Calculated properties

Task: estimate the r2SCAN result for ReO(PO4) (P4/n).
Answer: volume of the conventional unit cell 164.6 Å³ and number of atoms in the cell 14

Q: What does BLYP give for Pb2Zn2SeSTe2 (Pm)?
A: The volume of the conventional unit cell (8 atoms) is 258.4 Å³ and the volume per atom is 32.30 Å³.

Task: estimate the r2SCAN+rVV10 result for Hf2FeCu3Al2 (P3m1, trigonal).
Answer: volume of the conventional unit cell (8 atoms) 117.5 Å³ and volume per atom 14.69 Å³

Q: What does PBEsol give for In2S3 (P2_1/m, monoclinic)?
A: The volume of the conventional unit cell (Z = 2) is 230.1 Å³ and the volume per atom is 23.01 Å³.

Task: estimate the HSE06 result for CaCl2 (Fm-3m, cubic).
Answer: volume of the conventional unit cell 303.5 Å³, number of formula units Z 4 and volume per atom 25.29 Å³

Q: What does PET-OMat-S (machine-learned potential) give for Zn6PbS6Se (R3m, rhombohedral)?
A: The volume of the conventional unit cell (hexagonal axes) is 939.9 Å³ and the number of atoms in the cell is 42.

Task: estimate the GFN1-xTB (tight binding) result for SnSi3 (Fmm2, orthorhombic).
Answer: volume of the conventional unit cell (16 atoms) 407.1 Å³

Task: estimate the r2SCAN result for BeCaO2 (I-42d, tetragonal).
Answer: volume of the conventional unit cell 162.6 Å³ and number of formula units Z 4

Task: estimate the SevenNet-l3i5 (machine-learned potential) result for Pd (Fm-3m, cubic).
Answer: volume of the conventional unit cell (4 atoms) 61.85 Å³

Task: estimate the PBE result for CaIn2AsP (P6_3mc, hexagonal).
Answer: volume of the conventional unit cell (Z = 2) 263.4 Å³

Q: What does MACE-MPA-0 (machine-learned potential) give for CoCuSn (P63/mmc)?
A: The volume of the conventional unit cell is 86.76 Å³ and the number of formula units Z is 2.

Task: estimate the revTPSS result for antifluorite K2O.
Answer: volume of the conventional unit cell 264.0 Å³, number of formula units Z 4 and volume per atom 22.00 Å³

Q: What does r2SCAN give for La2Zn5In3 (Ibam, orthorhombic)?
A: The volume of the conventional unit cell is 879.6 Å³ and the number of formula units Z is 4.

Q: What does PBE give for Heusler Ni2VSn?
A: The volume of the conventional unit cell is 222.4 Å³ and the number of atoms in the cell is 16.

Q: What does r2SCAN give for SrSnO3 (Cmcm)?
A: The volume of the conventional unit cell (20 atoms) is 264.7 Å³.

Task: estimate the MACE-MPA-0 (machine-learned potential) result for LaCu2BiO2Se2 (P4mm).
Answer: volume of the conventional unit cell 145.2 Å³ and number of formula units Z 1

Task: estimate the PBE result for PdCu3InBi (P-6m2, hexagonal).
Answer: volume of the conventional unit cell 105.8 Å³, number of atoms in the cell 6 and volume per atom 17.63 Å³

Q: What does PBEsol give for HgMg3S2Se2 (P3m1, trigonal)?
A: The volume of the conventional unit cell is 200.3 Å³ and the number of atoms in the cell is 8.

Task: estimate the PBEsol result for GeSi2N4 (Fd-3m, cubic).
Answer: volume of the conventional unit cell 492.2 Å³ and number of atoms in the cell 56

Task: estimate the r2SCAN result for Ce2Co2SnGeH2 (P4mm, tetragonal).
Answer: volume of the conventional unit cell 124.5 Å³, number of atoms in the cell 8 and volume per atom 15.57 Å³

Task: estimate the r2SCAN+rVV10 result for CsLiZn12Al2 (Amm2, orthorhombic).
Answer: volume of the conventional unit cell 570.6 Å³ and number of atoms in the cell 32

Q: What does PBEsol give for GaPb2Sn2 (P2/c)?
A: The volume of the conventional unit cell (10 atoms) is 270.6 Å³.

Task: estimate the r2SCAN result for CuMg4O5 (C2/m, monoclinic).
Answer: volume of the conventional unit cell 187.6 Å³ and number of formula units Z 2

Q: What does r2SCAN+rVV10 give for Cs2Li2SnBr6 (C2/m, monoclinic)?
A: The volume of the conventional unit cell (22 atoms) is 782.3 Å³.